Within SevenNet-l3i5 (machine-learned potential), ZrSe [Cmcm, orthorhombic] is found to have a volume of the conventional unit cell (Z = 4) of 160.9 Å³.

Pb3TeO6 [Cmcm] was studied in r2SCAN+rVV10, where its volume of the conventional unit cell equals 798.8 Å³ and its number of atoms in the cell equals 40.

Within SevenNet-l3i5 (machine-learned potential), Ba2TcSe4 [I4/mmm, #139] (remark: doubtful: it relaxed to a cell whose proportions differ from the given one's by over 8%) is found to have a volume of the conventional unit cell of 412.8 Å³ and a number of formula units Z of 2.

Within r2SCAN, LiTiReAs [F-43m, cubic] is found to have a volume of the conventional unit cell (16 atoms) of 224.5 Å³.

hexagonal diamond tin [P6$_3$/mmc, hexagonal] was studied in r2SCAN, where its volume of the conventional unit cell (4 atoms) equals 141.4 Å³.

LuNbO4 [P4/nbm] was studied in PBEsol, where its volume of the conventional unit cell (12 atoms) equals 138.2 Å³.

TiTa$_2$Si$_2$ [P4/mbm, tetragonal] was studied in BLYP, where its volume of the conventional unit cell equals 161.8 Å³ and its number of atoms in the cell equals 10.

TlC$_2$O$_2$ [C2/m, monoclinic] was studied in r2SCAN, where its volume of the conventional unit cell equals 325.2 Å³ and its number of formula units Z equals 4.

Ca$_2$MgSe$_3$ [P-3m1, trigonal] was studied in SevenNet-0 (machine-learned potential), where its volume of the conventional unit cell equals 146.7 Å³ and its number of formula units Z equals 1.

Within r2SCAN, NdCd$_{12}$ [I4/mmm, tetragonal] is found to have a volume of the conventional unit cell (Z = 2) of 575.9 Å³.

Sc$_2$InAlN$_4$ [C2/m, monoclinic] was studied in PET-MAD-S 1.6 (machine-learned potential), where its volume of the conventional unit cell (16 atoms) equals 173.9 Å³.

V3O5 [Cmcm] was studied in r2SCAN+rVV10, where its volume of the conventional unit cell equals 350.4 Å³ and its number of atoms in the cell equals 32.